| Compound | Symmetry | System | Method | Result |
|---|---|---|---|---|
| Bi4Ge3O12 | I-43d, No. 220 | - | GGA-PBE | bulk modulus 46 GPa |
| BaPdO3 | P63mc | - | r²SCAN | electron Frohlich coupling 3.57; electron polaron binding 129 meV; electron polaron mass 3.6 m_e; hole Frohlich coupling 6.14; mean longitudinal polar phonon 35 meV |
| RhNa5O4 | C2/m, No. 12 | - | r²SCAN | mean spins with what they induce (Rh) 2 μB |
| La2CuGaAl6 | P4mm | - | r²SCAN | absorption of a small sphere in water (400 to 700 nm) 12 μm²/μm³; absorption of a small sphere in water (700 to 1350 nm) 4.0 μm²/μm³ |
| VCrIr6 | P-6m2 | neutral Ir vacancy (site 1 of 2), 24-atom cell, from the pure elements | MACE-MPA-0 (machine-learned potential) | formation energy 2.36 eV |
| NbCs2I5Br | I4mm, No. 107 | - | r2SCAN+rVV10 | largest spin moment within a sphere 0.68 μB |
| TiSnGe2Te2 | P4mm, No. 99 | +2.4% strain along [001], no Poisson relaxation | LDA | lowest optical phonon at the zone centre (negative if imaginary) 27.82 cm⁻¹ |
| KCdCO3F | P-6c2, No. 188 | n-type conduction | HSE06 + SOC | highest power factor over relaxation time (300 K) 3.1 ×10¹⁰ W/(m K² s); highest power factor over relaxation time (600 K) 8.8 ×10¹⁰ W/(m K² s); highest power factor over relaxation time (900 K) 16 ×10¹⁰ W/(m K² s) |